Simulation summary

Q: What does r2SCAN+rVV10 give for an AgCu2PS4(010)/CaTe(100) junction?
A: The interfacial work of separation is 0.37 J/m2, the shortest interatomic distance across the interface is 2.63 angstrom and the interface dipole barrier is 0.45 eV.

Task: estimate the r²SCAN result for Ti6RuAs2 (P-62m).
Answer: R(450 nm) 48 %, R(550 nm) 53 %, R(633 nm) 60 % and R(650 nm) 60 %

Task: estimate the r²SCAN result for Mg5Rh6Te (Cmmm).
Answer: real part of the dielectric constant at a wavelength of 633 nm -2.4 and imaginary permittivity ε″ at 633 nm 20

Q: What does r²SCAN give for Sr3Cu2Sc2O5S2 (I4/mmm)?
A: The shear modulus G is 49.7 GPa, the tensile modulus is 128 GPa, the transverse contraction ratio is 0.29, the crystallographic density Dx is 4.83 g/cm³, the bulk modulus is 95.6 GPa and the universal elastic anisotropy (AU) is 0.41.

Task: estimate the r2SCAN+rVV10 result for the (10-12) surface of Y3As2Te (P-3m1) (Y termination above YAs2Te).
Answer: electron work function 3.11 eV

Task: estimate the rigid-ion Morse (force field) result for Mg2SnO4 (Pbam).
Answer: E − E(Fd-3m) -95.16 meV atom⁻¹

Q: What does r²SCAN give for Na2Zn(CO3)2 (R-3)?
A: The Zn 3d orbital occupancy per atom is 10, the occupied Zn 3d band center relative to the valence band maximum is -4.09 eV, the C 2p orbital occupancy per atom is 1.4, the occupied C 2p band center relative to the valence band maximum is -6.13 eV, the O 2p orbital occupancy per atom is 4.9 and the occupied O 2p band center relative to the valence band maximum is -3.21 eV.

Task: estimate the MACE-MPA-0 (machine-learned potential) result for Ti4Ir2Si3Ge (Amm2).
Answer: bulk modulus 174 GPa

Task: estimate the r²SCAN result for CaRh3B2 (P6/mmm).
Answer: electron–phonon coupling constant λ 0.14, proportion of the total e-ph coupling strength λ carried by the three lowest-lying branches 23 %, superconducting transition temperature 0.00 K, Tc (anisotropic) 0.00 K, renormalized Sommerfeld coefficient γ0(1 + λep) 2.7 mJ/(K² mol of formula units) and density of states at the Fermi level for both spins 0.17 per eV per atom

Task: estimate the HSE06 result for CaMnP4O12 (C2/c).
Answer: calculated minimum vertical gap between the valence and conduction bands 6.02 eV

Task: estimate the r²SCAN result for BaPtZn3 (Cmcm).
Answer: imaginary part of the interband dielectric function at 3 eV 6.7 and imaginary part of the interband dielectric function at 5 eV 5.4

Task: estimate the r2SCAN+U+rVV10 result for Al2VCl8 (C2/c).
Answer: vibrational free energy at 50 K 40 meV atom⁻¹, vibrational free energy at 100 K 35 meV atom⁻¹, vibrational free energy at 200 K 17 meV atom⁻¹, vibrational free energy at 298 K -11 meV atom⁻¹, vibrational free energy at 600 K -139 meV atom⁻¹ and vibrational free energy at 1000 K -367 meV atom⁻¹